Calculated properties

1. Bi3Nb12WO36 (P1): DFT (r2SCAN) magnetic moment 1.00 μB/formula unit
2. CuAu-I-type MnNi: rSCAN magnetic moment 0.00 μB/formula unit
3. Li2NiGe3O8 (P4332): r²SCAN+U magnetic moment 2.00 μB/formula unit
4. 1T-platinum disulphide: r²SCAN+rVV10 magnetic moment 0.00 μB/formula unit
5. monoclinic NbPO4 (C2/c, no. 15): DFT (r2SCAN) magnetic moment 0.00 μB/formula unit
6. cubic Pb15ZnTe16 (Im-3m, no. 229): hybrid DFT (HSE06) magnetic moment 0.00 μB/formula unit
7. orthorhombic Sc3SbTe2 (Immm, no. 71): r²SCAN+rVV10 magnetic moment 0.00 μB/formula unit
8. triclinic CsBaCo2Br8 (P-1, no. 2): r²SCAN+U+rVV10 magnetic moment 0.00 μB/formula unit
9. tetragonal LaIr2Ga2 (P4/nmm, no. 129): DFT (PBE) magnetic moment 0.00 μB/formula unit
10. monoclinic AcBi2NiTcO9 (P2_1, no. 4): r²SCAN+U (remark: the magnetic order is undecided) magnetic moment 2.00 μB/formula unit
11. orthorhombic FeCo4Pt6Cu (Pmm2, no. 25): HSEsol (remark: another spin order may be lower) magnetic moment 14.01 μB/formula unit
12. In16BiAs15 (I-43m): r²SCAN+rVV10 magnetic moment 0.00 μB/formula unit
13. Co3Fe (Pm-3m): DFT (PBEsol) magnetic moment 7.46 μB/formula unit
14. tetragonal Cu2InO4 (I4_1/a, no. 88): DFT (r2SCAN) magnetic moment 0.00 μB/formula unit
15. orthorhombic CsNiSnF7 (Cmcm, no. 63): DFT (r2SCAN) (remark: another spin order may be lower) magnetic moment 2.0 μB/formula unit
16. tetragonal ZrCrSi (P4/nmm, no. 129): DFT (r2SCAN) magnetic moment 0.00 μB/formula unit
17. Co2PtNiAl4 (Amm2): DFT (PBE) (remark: another spin order may be lower) magnetic moment 1.78 μB/formula unit
18. monoclinic CuMn2O5 (C2/c, no. 15): r²SCAN+U+rVV10 magnetic moment 5.00 μB/formula unit
19. CrMn2Ni (Fm-3m): DFT (r2SCAN) (remark: doubtful: the run may have ended in a false, metastable or unconverged electronic or spin state; another spin order may be lower) magnetic moment 12.02 μB/formula unit
20. MnNi6In (P4/mmm): optPBE-vdW magnetic moment 5.18 μB/formula unit
21. orthorhombic Co6Al5Ge (Cmmm, no. 65): DFT (PBEsol) (remark: other calculations of this phase find no net moment) magnetic moment 1.43 μB/formula unit
22. Ba5Sb3Br (P63/mcm): r²SCAN+rVV10 magnetic moment 0.00 μB/formula unit
23. AcIr4B4 (I4/m): DFT (r2SCAN) magnetic moment 0.00 μB/formula unit
24. MgCu2Si2 (I4/mmm): DFT (PBEsol) magnetic moment 0.00 μB/formula unit
25. K2NaFeF6 double perovskite: DFT (PBE) magnetic moment 0.00 μB/formula unit
26. rhombohedral SbFeS3 (R3c, no. 161): DFT (PBE) magnetic moment 0.00 μB/formula unit
27. NaLiY3Te2Se3 (R3m): r²SCAN+rVV10 magnetic moment 0.00 μB/formula unit
28. CrOCl (Pmmn): revPBE (remark: it relaxed far from the starting structure) magnetic moment 3.0 μB/formula unit
29. tetragonal Rb2CrF5 (P4/mmm, no. 123): PBEsol+U magnetic moment 0.00 μB/formula unit
30. hexagonal Fe6BSiGe (P-6, no. 174): hybrid DFT (HSE06) (remark: another spin order may be lower) magnetic moment 14.78 μB/formula unit
31. monoclinic Li2Ba2In (C2/c, no. 15): DFT (r2SCAN) (remark: the magnetic order is undecided) magnetic moment 0.92 μB/formula unit
32. tetragonal Gd2Cu3 (I4/mmm, no. 139): DFT (r2SCAN) magnetic moment 0.00 μB/formula unit